formula & symmetry & theory & remark & result \\
\hline
Ga₃InAsSb₃ & P3m1 & DFT (r2SCAN) & - & cell volume V 230.9 Å³; number of atoms in the cell 8 \\
inverse spinel In₂MgS₄ & Imma & DFT (PBE) & - & cell volume V 638.7 Å³; number of formula units Z 4 \\
ZrSnGe₂Si₂N₈ & Pm & DFT (PBE) & - & cell volume V 187.8 Å³; number of formula units Z 1 \\
scheelite-type MoPbO₄ & - & DFT (PBE) & - & cell volume V 376.7 Å³; number of formula units Z 4 \\
bct Sn & I4/mmm & MACE-MPA-0 (machine-learned potential) & doubtful: it relaxed to a cell whose proportions differ from the given one's by over 8% & cell volume V (2 atoms) 54.95 Å³ \\
ZnAu₂Mg₃Sc₂ & P4̄m2 & DFT (r2SCAN) & - & cell volume V 148.6 Å³; number of formula units Z 1 \\
SnPd₂BaS₄ & C2 & DFT (r2SCAN) & - & cell volume V 368.2 Å³; number of atoms in the cell 16 \\
PtSmH₅ & Pmc2₁ & DFT (r2SCAN) & - & cell volume V (Z = 2) 133.8 Å³; volume per atom 9.560 Å³ \\
B₂NP & Ima2 & PET-MAD-S 1.6 (machine-learned potential) & - & cell volume V (32 atoms) 283.2 Å³ \\
Rb₄AsI & C2/m & DFT (PBEsol) & - & cell volume V (Z = 2) 604.5 Å³ \\
BaZnCO₃F₂ & P6₃/m & hybrid DFT (HSE06) & - & cell volume V 204.6 Å³; number of atoms in the cell 16; volume per atom 12.79 Å³ \\
TiSnS₂Se₂ & P1̄ & r²SCAN+D3(BJ) & - & cell volume V (Z = 1) 138.9 Å³ \\
Al₃Au₅PdZr₃ & Imm2 & HSEsol+SOC & - & cell volume V 415.4 Å³; number of atoms in the cell 24 \\
Ti₂LuRbO₆ & Amm2 & MACE-MPA-0 (machine-learned potential) & - & cell volume V 248.9 Å³; number of atoms in the cell 20 \\
Ba3Zr2O7 & I4/mmm & PET-OMAD-S (machine-learned potential) & - & cell volume V (24 atoms) 379.6 Å³ \\
AlAg₃B₈ & P6/mmm & DFT (PBEsol) & - & cell volume V (12 atoms) 117.6 Å³ \\